DFT results

| formula | symmetry | theory | ΔE to next VB (same spin) [eV] |
|---|---|---|---|
| MnAgCsTe₂ | Cmme | r2SCAN+rVV10 | 0.00 |